[r2SCAN+rVV10] amorphous Ti50Hf30La20 oxide (remark: a learned potential made the glass): density = 6.17 g/cm³
[DFT (r2SCAN)] Si31O60(PO4) [C2, No. 5]: density = 2.31 g/cm³, cohesive energy = 6.39 eV/atom
[DFT (r2SCAN)] AgGa2Al [R3m, No. 160] (remark: elastically unstable): density = 6.73 g/cm³
[DFT (r2SCAN)] MnPd4Zn5 [P4/mmm] (remark: elastically unstable): density = 9.57 g/cm³
[DFT (r2SCAN)] Ba4Ga2O7 [P2_1/c, No. 14]: density = 5.85 g/cm³, energy above competing phases = -41 meV/atom, cohesive energy = 5.25 eV/atom
[DFT (PBEsol)] Ti4Ni4Ge7 [I4/mmm]: density = 7.52 g/cm³, energy above competing phases = 4 meV/atom, states at Fermi level = 0.58 per eV per atom
[DFT (r2SCAN)] Ca2CdAs2 [Cm, No. 8]: density = 4.54 g/cm³, energy above competing phases = 5 meV/atom, cohesive energy = 3.31 eV/atom
[DFT (r2SCAN)] YbMn6Ge6 [Amm2, No. 38]: density = 7.70 g/cm³
[hybrid DFT (HSE06)] In3AlSb3As [Pmm2, No. 25]: density = 5.319 g/cm³, mean distance to the nearest neighbour = 2.676 Å, lattice constant a = 4.464 Å, lattice constant b = 8.998 Å, lattice constant c = 6.308 Å, mean distance from As to its 4 nearest neighbours = 2.620 Å
[DFT (r2SCAN)] vanadium(IV) oxide [P4_2nm, No. 102]: density = 4.71 g/cm³, energy above competing phases = 9 meV/atom, cohesive energy = 6.08 eV/atom, states at Fermi level = 0.31 per eV per atom; vs measured: VO2 (P21/c): density 4.65 g/cm³; VO2 (monoclinic, P21/c): cohesive energy 5.9241 eV per atom (0 K)
[DFT (r2SCAN)] Ho3As2S [Immm]: density = 8.18 g/cm³, energy above competing phases = -6 meV/atom, states at Fermi level = 0.24 per eV per atom
[DFT (r2SCAN)] Ge5Te6 [C2/m, No. 12]: density = 6.19 g/cm³, energy above competing phases = 73 meV/atom, cohesive energy = 2.99 eV/atom, states at Fermi level = 0.56 per eV per atom
[DFT (r2SCAN)] Mg6Pd [Cmcm, No. 63]: density = 2.91 g/cm³, energy above competing phases = 6 meV/atom, cohesive energy = 2.30 eV/atom, states at Fermi level = 0.35 per eV per atom
[r2SCAN+rVV10] glassy Ta2O5-ZnO-SiO2 (37 mol% Ta2O5 and 21.9 mol% SiO2, balance ZnO) (remark: a learned potential made the glass): density = 6.447 g/cm³, Young's modulus = 87.348 GPa, mean coordination of the cations = 5.040, mean bond length = 1.931 Å, formation energy = -2.719 eV/atom
[DFT (r2SCAN)] brownmillerite Ca2MnGaO5 [Ima2, No. 46]: density = 4.31 g/cm³, energy above competing phases = -8 meV/atom, cohesive energy = 5.37 eV/atom, states at Fermi level = 0.07 per eV per atom
[r2SCAN+rVV10] glassy As25Ge7Sb6Te62 (remark: a learned potential made the glass): density = 5.47 g/cm³